r2SCAN predicts that ZnV$_2$O$_6$ (P$\bar{1}$) has a net magnetic moment of 0.00 μB/atom.

PBE predicts that EuBi$_2$O$_4$Br (P4/mmm) has a net magnetic moment of 0.00 μB/atom.

r2SCAN+rVV10 predicts that Cu₂MgSiTe₄ (P-42m) has a net magnetic moment of 0.00 μB/atom.

r2SCAN predicts that SrMo$_2$As$_2$ (I4/mmm) has a net magnetic moment of 0.00 μB/atom.

optB86b-vdW gives TlSbS2 (R-3m) a net magnetic moment of 0.00 μB/atom.

PBEsol gives cubic K$_2$CrF$_6$ a net magnetic moment of 0.22 μB/atom.

r2SCAN+U+rVV10 gives gamma-Fe$_2$WO$_6$ a net magnetic moment of 0.00 μB/atom.

r2SCAN+rVV10 predicts that BaMo3Se3 (P63/m) has a net magnetic moment of 0.00 μB/atom.

r2SCAN gives VMo$_2$C$_2$ (Pnma) a net magnetic moment of 0.00 μB/atom.

r2SCAN gives LiLaGdSbTe$_2$ (Cmcm) a net magnetic moment of 0.00 μB/atom.

r2SCAN+rVV10 predicts that MnFeGe (P4/nmm) has a net magnetic moment of 1.80 μB/atom.

r2SCAN predicts that Sr$_2$ScOsO$_6$ (P4/mmm) has a net magnetic moment of 0.00 μB/atom.

r2SCAN+U predicts that LiFe2F6 (P3) has a net magnetic moment of 0.63 μB/atom.

r2SCAN+rVV10 gives K2MgTe2 (Ibam) a net magnetic moment of 0.00 μB/atom.

r2SCAN+U predicts that FeSbO$_4$ (P2/c) has a net magnetic moment of 0.00 μB/atom.

r2SCAN predicts that Y$_2$NbRu$_3$ (P6$_3$/mmc) has a net magnetic moment of 0.00 μB/atom.

r2SCAN predicts that Mg$_2$B$_3$C (P$\bar{6}$m2) has a net magnetic moment of 0.00 μB/atom.

HSE06 predicts that hexagonal Li2O2 (P63/mmc) has a net magnetic moment of 0.00 μB/atom.

PBEsol predicts that CaTc$_2$Si$_2$ (I4/mmm) has a net magnetic moment of 0.00 μB/atom.

r2SCAN predicts that LuCuBeS3 (Cmc21) has a net magnetic moment of 0.00 μB/atom.

r2SCAN gives LiBiTe2 (R-3m) a net magnetic moment of 0.00 μB/atom.

r2SCAN gives RbB$_6$ (Pm$\bar{3}$m) a net magnetic moment of 0.00 μB/atom.

r2SCAN predicts that Li$_{25}$Lu$_6$Ir$_5$ (P4/mmm) has a net magnetic moment of 0.00 μB/atom.

r2SCAN+rVV10 predicts that Cs$_2$WS$_4$ (Pmn2$_1$) has a net magnetic moment of 0.00 μB/atom.